Within the study of a defect (r2SCAN, along one configuration coordinate), a Pd atom occupying an Al lattice site (Pd(Al)) in Al2CS (I-42d) is found to have a FWHM of the defect emission band at 300 K of 0.52 eV and a defect electron-phonon coupling strength (Huang-Rhys S) of 5.0.

Within the study of a defect (r2SCAN+rVV10, along one configuration coordinate), a Se atom occupying a Br lattice site (Se(Br)) in beta-hafnium nitride bromide (R-3m) is found to have a FWHM of the defect emission band at 300 K of 0.46 eV and a defect electron-phonon coupling strength (Huang-Rhys S) of 17.1.

A Li atom occupying a Cd lattice site (Li(Cd)) in Cd5OS4 (I-4m2) was studied in the study of a defect (r2SCAN, along one configuration coordinate), where its FWHM of the defect emission band at 300 K equals 0.45 eV and its defect electron-phonon coupling strength (Huang-Rhys S) equals 28.1.

Within the study of a defect (r2SCAN+rVV10, along one configuration coordinate), a N atom occupying a Se lattice site (N(Se)) in Te2SeO7 (Pmn2_1) is found to have a FWHM of the defect emission band at 300 K of 0.65 eV and a defect electron-phonon coupling strength (Huang-Rhys S) of 17.2.

B on N's site in Hf2(CN2)N2 (P-3m1) was studied in the study of a defect (r2SCAN, along one configuration coordinate), where its FWHM of the defect emission band at 300 K equals 0.59 eV and its defect electron-phonon coupling strength (Huang-Rhys S) equals 9.6.

A Cu atom occupying a Cd lattice site (Cu(Cd)) in MgCdSe2 (P-4m2) was studied in the study of a defect (r2SCAN+rVV10, along one configuration coordinate), where its FWHM of the defect emission band at 300 K equals 0.25 eV and its defect electron-phonon coupling strength (Huang-Rhys S) equals 7.5.

Within the study of a defect (r2SCAN, along one configuration coordinate), Si on N's site in beta-Si3N4 (P63/m) is found to have a FWHM of the defect emission band at 300 K of 0.61 eV and a defect electron-phonon coupling strength (Huang-Rhys S) of 8.5.